compound; space group; theory; remark; K/μ; longitudinal wave speed cL [km s⁻¹]; shear sound velocity [km s⁻¹]; mean acoustic wave velocity [km s⁻¹]; T_Debye [K]; minimum lattice thermal conductivity κ_min [W m⁻¹ K⁻¹]
ZrIr₃B₄; P6₃/m, hexagonal; r2SCAN meta-GGA; metallic, and in good metals electrons carry most of the heat; 2.42; 5.65; 2.92; 3.27; 437; 1.3